Computed values

When ordered Hg0.75Zn0.25Te (Amm2, No. 38) is calculated with Stillinger-Weber (force field), the cell volume V is 516.6 Å³ and the number of atoms in the cell is 16. We ran PBEsol on Ba(OH)2·H2O (Pm) and found that its unit cell volume (8 atoms) is 81.52 Å³.